DFT results

Crystal	Space group	System	Method	Cell volume per atom [Å3/atom]
Cu₂Ga₂Se₃S	C2, #5	at 2 GPa	PET-OMat-S+D3(BJ) (machine-learned potential)	20.3